{"compound": "Cl2 Cs1 Hg1 N1 O3", "space_group": "P63/mmc", "method": "r²SCAN", "second-order elastic constant C11 [GPa]": 33.1, "second-order elastic constant C12 [GPa]": 16.2, "second-order elastic constant C13 [GPa]": 9.7, "second-order elastic constant C33 [GPa]": 14.6, "second-order elastic constant C44 [GPa]": 4.9}
{"compound": "C1 N1 Sb2 Sc4", "space_group": "P-3m1", "method": "r²SCAN", "DOS(E_F) (with SOC) [per eV per atom]": 0.51}